{"formula": "(In₀.₃₇₅Sc₀.₆₂₅)₂O₃", "sg": "Ia3̄", "case": "random substitutional alloy", "xc": "r2SCAN", "mean nearest neighbour distances (In–O) [Å]": 2.18, "mean nearest neighbour distances (Sc–O) [Å]": 2.13}
{"formula": "orthorhombic Ga₂CuPSeS", "sg": "C222₁", "xc": "PET-OMAD-S (machine-learned potential)", "volume [Å³ per atom]": 19.9}
{"formula": "VWMn4", "sg": "F-43m", "xc": "r2SCAN", "shear modulus [GPa]": 110, "Young's modulus [GPa]": 261, "Poisson ratio": 0.19, "density [g/cm³]": 9.91, "hydrostatic bulk modulus [GPa]": 141, "universal anisotropy index": 0.04}
{"formula": "amorphous Ge31Sb27Te25S17", "xc": "r2SCAN+rVV10", "remark": "a learned potential made the glass", "density [g/cm³]": 5.206, "Young's modulus [GPa]": 29.255, "mean coordination": 2.973, "mean bond length [Å]": 2.650, "formation energy [eV/atom]": -0.003}
{"formula": "2D heterostructure GaSe/SnSe₂", "xc": "r2SCAN+rVV10 with HSE06 band edges", "remark": "this method failed a lab check: barrier for holes", "hole barrier from the lower sheet into the upper [eV]": -0.140}
{"formula": "2H-WSe2", "sg": "P63/mmc", "experiment": "a = 3.28, c = 12.98 Å (hexagonal)", "xc": "rev-vdW-DF2", "lattice constant a [Å]": 3.301, "lattice constant c [Å]": 13.098}
{"formula": "tetragonal zirconium cobalt germanide ZrCoGe₂", "sg": "P4/nmm", "xc": "r2SCAN", "electrons per atom (filled shells, Ge 4p)": 2.9, "band centre from the Fermi level (filled shells, Ge 4p) [eV]": -3.32}
{"formula": "orthorhombic barium zinc silicide Ba₃ZnSi₃", "sg": "Imm2", "xc": "r2SCAN", "width of hyperbolic range [eV]": 0.05, "mean interband ε2 from 800 to 2500 nm": 14}